Computed values

lithium beryllium phosphate in I-4, #82 | GGA-PBE | volume of the unit cell: 143.2 Å³ | number of formula units Z: 2 | volume per atom: 10.23 Å³
Al$_3$RhY$_{10}$ in P6$_3$/mmc, #194 | r²SCAN | volume of the unit cell: 773.4 Å³ | number of formula units Z: 2 | volume per atom: 27.62 Å³
D022 niobium trialuminide | GGA-PBEsol | volume of the unit cell (8 atoms): 125.5 Å³
LuSb2O4Cl in P4/mmm, no. 123 | LAK | volume of the unit cell: 127.3 Å³ | number of atoms in the cell: 8
Na2Cu2ZrS4 in C2/m | r²SCAN | volume of the unit cell (Z = 2): 333.0 Å³
IrRh in Pmmn | r²SCAN+SOC | volume of the unit cell: 55.87 Å³ | number of formula units Z: 2 | volume per atom: 13.97 Å³
CuAlO2 in P3m1 | GGA-PBE | volume of the unit cell (4 atoms): 45.95 Å³
Co$_5$Ge$_3$ in Cmmm, #65 | PET-OMat-S (machine-learned potential) | volume of the unit cell: 187.2 Å³ | number of formula units Z: 2 | volume per atom: 11.70 Å³
W$_3$Ge in P4/mmm, #123 | HISS | volume of the unit cell: 61.01 Å³ | number of atoms in the cell: 4 | volume per atom: 15.25 Å³
ZnPt$_4$Ir$_2$La$_2$ in C2/m, #12 | r²SCAN | volume of the unit cell: 337.9 Å³ | number of atoms in the cell: 18
As2Se3 in C2/m | PET-OMat-S+D3(BJ) (machine-learned potential) | volume of the unit cell: 464.6 Å³ | number of formula units Z: 4
delta-tungsten mononitride in P-6m2, #187 | GGA-PBE | volume of the unit cell: 20.70 Å³ | number of atoms in the cell: 2
carbon ditelluride in Pa-3, #205 | r²SCAN+rVV10 | volume of the unit cell: 426.2 Å³ | number of atoms in the cell: 12 | volume per atom: 35.52 Å³
MnCoPtNi in Pmmm | vdW-DF2 | volume of the unit cell: 55.97 Å³ | number of atoms in the cell: 4
AlHfVO6 in Pnc2 | r²SCAN | volume of the unit cell: 352.8 Å³ | number of atoms in the cell: 36 | volume per atom: 9.800 Å³
Co$_6$Hf$_4$ZnMg$_3$ in Pm, #6 | r²SCAN | volume of the unit cell (14 atoms): 218.6 Å³ | volume per atom: 15.61 Å³